First-principles data

Within G₀W₀@r²SCAN, ordered FeGe₀.₅Si₀.₅ (P4/mmm) is found to have a τe at 2 eV (G₀W₀) of 8.4 fs, a single-shot GW inelastic MFP of excited electrons at 2 eV of 5.3 nm, a single-shot GW inelastic MFP of excited electrons at 5 eV of 2.2 nm, a quasihole lifetime at 2 eV from one-shot GW of 8.6 fs and a G0W0 hole inelastic mean free path at 2 eV of 1.7 nm.
BaPtSi (P2₁3) was studied in G₀W₀@r²SCAN, where its τe at 2 eV (G₀W₀) equals 6.1 fs, its single-shot GW inelastic MFP of excited electrons at 2 eV equals 2.1 nm, its single-shot GW inelastic MFP of excited electrons at 5 eV equals 0.7 nm, its quasihole lifetime at 2 eV from one-shot GW equals 4.8 fs and its G0W0 hole inelastic mean free path at 2 eV equals 1.5 nm.